Cs2SrPuO6 (Fm-3m)
functional: r2SCAN shifted to the HSE06 gap
refractive index n (λ → ∞): 2.04
ε∞: 4.16
589 nm refractive index: 2.14
direct absorption onset at α = 1 μm⁻¹: 2.77 eV
theoretical excess of the optical onset over the energy gap: 0.30 eV
direct absorption onset at α = 10 μm⁻¹: 3.58 eV

EuGeS4Zn (Fddd, #70)
functional: r2SCAN+rVV10
magnetic moment per atom: 0.50 μB per atom